Within r2SCAN meta-GGA, Zn2(SeO4)(TeO3) in P21 is found to have an energy above hull of 38 meV/atom, a cohesive energy of 3.70 eV/atom, a density of 4.98 g/cm³ and a formation energy with spin-orbit coupling of -1.183 eV/atom.
Within HSE06 hybrid DFT, O$_{12}$Ti$_{3}$Y$_{4}$ in P$\bar{1}$ is found to have an electronic permittivity of 4.16, a refractive index of 2.04, a birefringence of 0.091, a reflectance below the gap of 0.117 and an electronic polarisability of 29.4 Å³ per formula unit.
B$_{2}$CuO$_{16}$S$_{4}$ in P$\bar{1}$ was studied in r2SCAN meta-GGA, where its electrons per atom (filled shells, O 2p) equals 4.8 and its band centre from the valence band top (filled shells, O 2p) equals -3.70 eV.
Cr1 Ir1 Ti2 in Fm-3m was studied in r2SCAN meta-GGA, where its magnetisation equals 0.17 T and its spin polarisation at Fermi level equals -77 %.
Within HSE06 hybrid DFT, AuGaI$_{4}$ in I$\bar{4}$ is found to have a calculated least direct gap of 2.70 eV.
S$_{6}$Ta$_{2}$Ti in C2/m was studied in r2SCAN+rVV10, where its absorption of a small sphere in water (400 to 700 nm) equals 21 μm²/μm³ and its absorption of a small sphere in water (700 to 1350 nm) equals 8.1 μm²/μm³.
GaLu$_{3}$N in Pm$\bar{3}$m was studied in r2SCAN meta-GGA, where its density equals 10.44 g/cm³, its energy above competing phases equals 20 meV/atom, its cohesive energy equals 5.20 eV/atom and its states at Fermi level equals 0.35 per eV per atom.
NbPSi in P4/nmm was studied in OFR2, where its density of states within about 0.2 eV of the Fermi level equals 0.230 states/eV per atom.
A neutral copper monovacancy (site 1 of 3) in CoCu$_{7}$ in I4/mmm (cell size N$_{atoms}$ = 32) was studied in DFT (PBEsol), where its density of states within about 0.4 eV of the Fermi level equals 0.738 states/eV per atom, its net spin moment of the cell equals 0.002 μB and its largest spin moment on one atom equals 1.171 μB.
Within r2SCAN with HSE06 band edges, antisite tungsten on the tellurium sublattice in BaF$_{2}$O$_{5}$TeW in P2$_{1}$/c is found to have a unpaired electrons (charge +2) of 0.00, a unpaired electrons (charge +1) of 1, a unpaired electrons (charge 0) of 0.00, a unpaired electrons (charge -1) of 1 and a unpaired electrons (charge -2) of 0.00.
Within r2SCAN with spin–orbit coupling, electrons as charge carriers in LiSbYb in Pnma (remark: The undoped crystal's own electrons and holes change the coefficient by 10 μV/K or more up to 10²¹ per cm³ at 300 K, up to 10²¹ at 600 K and up to 10²¹ at 900 K, and the second set's often at heavier doping and lower temperature too. Those values hang on the overlap, and on giving electrons and holes the same relaxation time. r2SCAN can close a real gap) is found to have a highest power factor over relaxation time (300 K) of 19 ×10¹⁰ W/(m K² s), a highest power factor over relaxation time (600 K) of 39 ×10¹⁰ W/(m K² s) and a highest power factor over relaxation time (900 K) of 48 ×10¹⁰ W/(m K² s).
Within r2SCAN meta-GGA, the (001) BaCuLaTe$_{3}$ surface in Cmcm is found to have a surface energy of 0.4 J/m2.
Within HSE06 with spin–orbit coupling, hole-type charge carriers in CdMgS$_{4}$Zn$_{2}$ in I$\bar{4}$2m is found to have a highest power factor over relaxation time (with a coefficient of at least 100 microvolt per K, 300 K) of 18 ×10¹⁰ W/(m K² s).
Within r2SCAN meta-GGA, F6 Li1 Rb2 Ru1 in Fm-3m is found to have a field gradient Vzz (Rb) of 0.99 ×10²¹ V/m², a field gradient's asymmetry (Rb) of 0.00, a quadrupole coupling size (Rb) of 3.20 MHz, a highest NQR line (Rb) of 1.60 MHz, a field gradient Vzz (Li) of -0.053 ×10²¹ V/m² and a field gradient's asymmetry (Li) of 0.00.
C$_{2}$Nb$_{4}$PSn in P$\bar{6}$m2 (constrained to the Nb$_{4}$GaC$_{2}$P lattice) was studied in r2SCAN meta-GGA, where its density of states within about 0.2 eV of the Fermi level equals 0.395 states/eV per atom.
Within r2SCAN meta-GGA, Y2CoIrSi4 in Amm2 is found to have a resistivity times mean free path along worst axis of 40.1 ×10⁻¹⁶ Ω m².